Within HSE06, BeCo2O4 (Fd-3m) (temperature: 300) is found to have a lattice thermal conductivity along the most conductive direction at room temperature from the Boltzmann transport equation with HSE06 of 75.90 W/mK, an isotopically pure mean κ$_L$ at room temperature (HSE06, BTE) of 76.03 W/mK, a four-phonon scattering rate normalized to the total rate for heat-carrying phonons at room temperature (BTE at the HSE06 level) of 1.9 %, a phonon mean free path at 50% cumulative lattice thermal conductivity at room temperature (BTE, HSE06) of 109.9 nm, a lattice thermal conductivity κ$_a$ at room temperature (Boltzmann transport, HSE06 hybrid functional) of 75.90 W/mK and a lattice contribution to the thermal conductivity along b at room temperature (Boltzmann transport, HSE06 hybrid functional) of 75.90 W/mK. GaCuSi$_2$P$_4$ (I-42m, No. 121) was studied in HSE06+D3, where its calculated band gap E$_g$ equals 1.18 eV. BiRhZr (F-43m, No. 216) was studied in BLYP (remark: without LO-TO splitting), where its highest Γ-point phonon frequency equals 172 cm⁻¹. Within PET-MAD-S 1.6 (machine-learned potential), GaAlZn$_2$Ag$_2$Te$_6$ (P1, No. 1) (external pressure of 1.5 GPa) is found to have a V/N of 29.1 A^3/atom. Electrons in BaGeTeO6 (P-6c2) was studied in r²SCAN with spin–orbit coupling, where its S (600 K, doping 1e+18 cm⁻³) equals -500 μV/K, its S (600 K, doping 1e+19 cm⁻³) equals -305 μV/K and its S (600 K, doping 1e+20 cm⁻³) equals -133 μV/K. Within r²SCAN's bands fitted to HSE06's (with spin-orbit coupling), CaBi4O9 (P2/c) is found to have a bandgap of the input band structure (HSE06 with SOC) of 2.13 eV. D022 Pd$_3$Nb ((110)-plane biaxial strain: -1%) was studied in HSE06, where its lowest q = 0 optical phonon frequency ν$_{opt}$ (minus sign if imaginary) equals 142.6 cm⁻¹. Pu$_3$PbRb$_3$S$_8$ (R-3m, No. 166) was studied in r²SCAN+rVV10, where its distance between the nearest plutonium and sulfur atoms equals 2.72 Å, its distance between the nearest lead and sulfur atoms equals 2.93 Å and its distance between the nearest rubidium and sulfur atoms equals 3.32 Å. Conduction-band electrons in CaC$_2$ (I4/mmm, No. 139) was studied in HSE06 with spin–orbit coupling, where its S (300 K, doping 1e+18 cm⁻³) equals -469 μV/K, its S (300 K, doping 1e+19 cm⁻³) equals -274 μV/K, its S (300 K, doping 1e+20 cm⁻³) equals -106 μV/K and its S (300 K, doping 1e+21 cm⁻³) equals -25 μV/K. Bi2ZrO5 (P42) was studied in r²SCAN+rVV10, where its formation enthalpy equals -2.23 eV atom⁻¹. Within r²SCAN, Sc4NiPt5 (C2/m) is found to have a C11 of 173 GPa, a C12 of 128 GPa, a C13 of 99.0 GPa, a C22 of 235 GPa, a C23 of 136 GPa and a C33 of 241 GPa. NbTaBaS$_6$ (P3, No. 143) was studied in r²SCAN+rVV10 shifted to the HSE06 gap, where its calculated energy difference ΔE (absorption onset minus band gap) equals 0.22 eV, its direct optical absorption onset E$_{onset}$ at 10 μm⁻¹ equals 2.10 eV, its direct-transition absorption coefficient α(589 nm) equals 10 per μm and its limiting efficiency of a 0.5-micrometre-thick solar cell based on the direct absorption spectrum equals 19.6 %. PbPd2O4 (I41/a) was studied in r²SCAN, where its real part of the dielectric function at 633 nm equals 7.5 and its ε″(633 nm) equals 13. PbAtI (Cm, No. 8) was studied in LDA, where its hole conductivity effective mass (directional harmonic mean) equals 0.444 mₑ and its E$_{mix}$ (ref. PbAt$_2$ and PbI$_2$, both P63mc) equals -0.014 meV per atom. Within r²SCAN with HSE06 band edges, interstitial H in 24R-SiC (R3m) (in the growth that favours it most) is found to have an E$_{form}$ (E$_F$ at midgap) of 2.57 eV. Within r²SCAN, Al$_2$BaGe$_2$ (100) (Pnma, No. 62) (terminated by half a layer of Ba, with Ge beneath) is found to have a directionally averaged tensile surface stress of 0.3 N/m.